First-principles data

Compound & Space group & Method & Result & measured \\
\hline
RhCu$_{4}$Zn & #65 & PBE & density 9.24 g/cm³; energy above competing phases 26 meV/atom; cohesive energy 3.59 eV/atom; states at Fermi level 0.40 per eV per atom & - \\
PbAl2O4 & Amm2 & PBE & density 5.53 g/cm³; energy above competing phases 51 meV/atom; cohesive energy 5.60 eV/atom & PbAl2O4 (P21): density = 5640 kg/m³ \\
TlSrF$_{5}$ & #123 & r2SCAN & density 7.12 g/cm³; cohesive energy 4.14 eV/atom & - \\
Pt$_{2}$Si$_{3}$ & #164 & PBEsol & density 9.970 g/cm³; mean distance to the nearest neighbour 2.469 Å; lattice constant a 3.969 Å; lattice constant c 5.792 Å; mean distance from the Si site to its first shell of neighbours 2.761 Å & - \\
tetragonal BiOBr & - & vdW-DF-cx & density 8.13 g/cm³; energy above competing phases -98 meV/atom & density = 8.08 g/cm³ (tetragonal, 298 K) \\
CrVO4-type FePO$_{4}$ & - & r2SCAN+U & density 3.85 g/cm³ & density = 3.86 g/cm³ (ε, orthorhombic, CrVO4 type, 298 K, average of several determinations, X-ray crystal structure) \\
RhOCl & #59 & r2SCAN+rVV10 & density 5.31 g/cm³; energy above competing phases 86 meV/atom; cohesive energy 4.18 eV/atom & - \\
Ba$_{2}$LaMoO$_{6}$ & #12 & r2SCAN+U & density 6.29 g/cm³; energy above competing phases 15 meV/atom & - \\
AgGaTe$_{2}$ & #122 & r2SCAN & density 5.85 g/cm³; energy above competing phases -43 meV/atom; cohesive energy 2.90 eV/atom & density = 6.05 g/cm³ (chalcopyrite, X-ray), cohesive energy = 2.81 eV per atom (mass spectrometry) \\
SrPbHf$_{2}$O$_{6}$ & #44 & r2SCAN+rVV10 & density 9.07 g/cm³; cohesive energy 6.82 eV/atom & - \\
CsVCl$_{3}$ & #194 & r2SCAN+U & density 3.44 g/cm³; energy above competing phases -59 meV/atom & - \\
Sr$_{2}$BiVO$_{6}$ & #36 & r2SCAN & density 5.33 g/cm³; energy above competing phases -1 meV/atom; cohesive energy 5.44 eV/atom & - \\
Zn2H4C(CO3)(OH)2 & Cmm2 & r2SCAN & density 2.51 g/cm³; energy above competing phases 55 meV/atom; cohesive energy 4.10 eV/atom & - \\
ScReGa & #129 & PBE & density 9.47 g/cm³; cohesive energy 5.13 eV/atom; states at Fermi level 0.93 per eV per atom & - \\
La$_{2}$Ni$_{14}$Si$_{3}$ & #155 & r2SCAN & density 8.10 g/cm³; energy above competing phases 50 meV/atom; cohesive energy 4.97 eV/atom; states at Fermi level 0.72 per eV per atom & - \\
Cs$_{5}$Rb$_{2}$Ni$_{2}$F$_{11}$ & #139 & r2SCAN & density 4.77 g/cm³; energy above competing phases 5 meV/atom; cohesive energy 3.94 eV/atom & - \\
Hg$_{7}$Ga$_{11}$Ge$_{7}$P$_{25}$ & #1 & r2SCAN & density 5.37 g/cm³; energy above competing phases 24 meV/atom; cohesive energy 3.14 eV/atom & - \\
YPdGe & #44 & r2SCAN & density 7.63 g/cm³; energy above competing phases -51 meV/atom; cohesive energy 5.08 eV/atom; states at Fermi level 0.36 per eV per atom & - \\
Cs3AgI4 & I-43m & r2SCAN+rVV10 & density 4.72 g/cm³; cohesive energy 2.80 eV/atom & - \\
BOI & #31 & PBE & density 2.48 g/cm³; energy above competing phases 14 meV/atom; cohesive energy 4.89 eV/atom & - \\
Na$_{5}$N$_{8}$ & #139 & r2SCAN & density 2.06 g/cm³; energy above competing phases 20 meV/atom; cohesive energy 3.47 eV/atom; states at Fermi level 0.46 per eV per atom & - \\
C15 CaNi$_{2}$ & - & r2SCAN & density 5.80 g/cm³; cohesive energy 3.92 eV/atom; states at Fermi level 0.74 per eV per atom & - \\
HgTaS$_{2}$ & #187 & r2SCAN & density 8.45 g/cm³; cohesive energy 4.48 eV/atom; states at Fermi level 0.604 per eV per atom & - \\
L12 Cu$_{3}$Pt & - & PBEsol & density 12.97 g/cm³; mean distance to the nearest neighbour 2.594 Å; lattice constant a 3.669 Å; mean distance from Pt to its 12 nearest neighbours 2.594 Å; mean distance from Cu to its 12 nearest neighbours 2.594 Å & a = 3.682 Å (ordered Cu3Au type) \\
ZnV$_{2}$O$_{6}$ & #20 & r2SCAN+U & density 2.01 g/cm³; energy above competing phases 24 meV/atom & ZnV2O6 (C2): density = 4350 kg/m³, or 4.35 g/cm³ \\
Ni$_4$Fe$_8$Ce & I4/mmm & r2SCAN & density 8.10 g/cm³; cohesive energy 4.69 eV/atom; states at Fermi level 0.604 per eV per atom & - \\
LaScHfO$_{5}$ & #15 & PBE & density 5.95 g/cm³; energy above competing phases 123 meV/atom; cohesive energy 7.21 eV/atom & - \\
Th$_{2}$Ga & #140 & r2SCAN & density 10.65 g/cm³; energy above competing phases -9 meV/atom; cohesive energy 5.32 eV/atom; states at Fermi level 0.88 per eV per atom & - \\
TaV$_{4}$P$_{5}$ & #187 & r2SCAN & density 6.48 g/cm³; energy above competing phases 42 meV/atom; cohesive energy 5.25 eV/atom; states at Fermi level 0.44 per eV per atom & - \\
KScBr$_{4}$ & #13 & r2SCAN & density 3.20 g/cm³; energy above competing phases 35 meV/atom; cohesive energy 3.66 eV/atom & - \\
hexagonal Ag$_{2}$O & - & PBEsol & density 9.380 g/cm³; mean distance to the nearest neighbour 2.294 Å; lattice constant a 3.088 Å; lattice constant c 4.967 Å; mean distance from the O site to its 6 nearest neighbours 2.294 Å & a = 3.072, c = 4.941 Å (anti-CdI2 type, high-temperature/high-pressure form); Ag2O (cubic, Pn-3m): density = 7.22 g/cm³ (298 K) \\
IrSeBr & Pmmn & r2SCAN+rVV10 & density 8.37 g/cm³; cohesive energy 4.26 eV/atom; states at Fermi level 0.025 per eV per atom & - \\